* HgZnAs4 in P41, no. 76: r²SCAN+rVV10 net spin moment 0.00 μB/atom
* Li2SrCrN3 in Pbca, no. 61: r2SCAN enthalpy of formation -0.93 eV atom⁻¹
* CdZnSe2 in P3m1, no. 156, Cd-on-Zn antisite defect, in the growth regime where the defect forms most readily: r²SCAN+rVV10 with HSE06 band edges (remark: Its formation energy is below zero at every Fermi level, so either the crystal takes up this defect in bulk, or a competing phase that would limit it isn't listed) formation energy at the VBM for charge state 0 -0.11 eV
* Ag2GeAsSe4 in P1: r2SCAN interband ε_2 averaged over 800–2500 nm 11